Simulation summary

Formula & Symmetry & Case & Theory & Remark & Formation enthalpy [eV atom⁻¹] & experiment \\
\hline
Mn3Cs2Te4 & Ibam & - & r2SCAN+rVV10 & - & -0.95 & - \\
PtSrTeO6 & P312 & - & SevenNet-l3i5 (machine-learned potential) & - & -1.41 & - \\
tetragonal Cd3P2 & - & - & B3LYP & - & -0.17 & formation enthalpy -27.4 kcal/mol (298 K) \\
Ge0.633Hg0.367Te & R3m & random alloy & r2SCAN+rVV10 & - & -0.05 & - \\
Pb3SnCl4I4 & P1 & - & r2SCAN+rVV10 & - & -1.14 & - \\
MoMn3Pd12 & P4/mmm & - & SevenNet-0 (machine-learned potential) & - & -0.20 & - \\
ordered Ba0.5Sr0.5Fe2PAs & Amm2 & - & DFT-r2SCAN & - & -0.57 & - \\
Zn2CuPd & P4/mmm & - & DFT-r2SCAN & - & -0.34 & - \\
ordered Cs1.5Li0.5CuBr4 & C2/m & - & r2SCAN+U+rVV10 & - & -1.29 & - \\
In6AgSr & P4/mmm & - & DFT-r2SCAN & - & -0.28 & - \\
Ru6Zn5P & Immm & - & DFT-HSE06 & doubtful: it includes the strain energy of another functional's geometry & -0.09 & - \\
ordered Zr0.5Ti1.5Bi & C2/m & - & DFT-r2SCAN & - & -0.21 & - \\
AlMg5Ag4 & P4/mmm & - & DFT-PBEsol & - & -0.18 & - \\
TcLi3O4 & Pmmn & - & DFT-r2SCAN & - & -2.02 & - \\
Pd2Mg2CaGe2 & R-3m & - & DFT-r2SCAN & - & -0.59 & - \\
VHfSe2Te2 & P-3m1 & - & r2SCAN+D3(BJ) & - & -0.83 & - \\
Zn2MnSrBaAs2O2 & I4mm & - & DFT-PBEsol & - & -1.34 & - \\
PdFeYSi2 & I-4m2 & - & DFT-HSE06 & doubtful: it includes the strain energy of another functional's geometry & -0.63 & - \\
ZrIn2F11 & Ibam & - & DFT-r2SCAN & - & -2.97 & - \\
TlRuTeO6 & P312 & - & DFT-r2SCAN & - & -1.03 & - \\
VMoCl6 & R-3 & - & DFT-PBEsol & - & -1.04 & - \\
Co8MgCu3O16 & C222 & - & r2SCAN+U & - & -1.27 & - \\
Y4SiCSb & Cmcm & - & DFT-r2SCAN & - & -0.82 & - \\
K2InH5 & P4/mmm & - & vdW-DF3-opt1 & - & -0.10 & - \\
Rh2CrO6 & P-31m & - & DFT-r2SCAN & - & -1.24 & - \\
SnSc4N3 & P6_3/mmc & - & DFT-r2SCAN & - & -1.81 & - \\
Ba2SrI6 & P-62m & - & r2SCAN+rVV10 & - & -2.05 & - \\
CuClF10 & P2_1/c & - & r2SCAN+rVV10 & - & -0.84 & - \\
GaCu5O3S & P2_1/c & - & r2SCAN+rVV10 & - & -0.74 & - \\
GaCr4 & I4/m & - & DFT-r2SCAN & - & -0.06 & - \\
TaLaBa2O6 & P2_1/c & - & DFT-PBEsol & - & -3.17 & - \\
Ta17TiMnLi17O36 & Cm & - & DFT-r2SCAN & - & -2.53 & - \\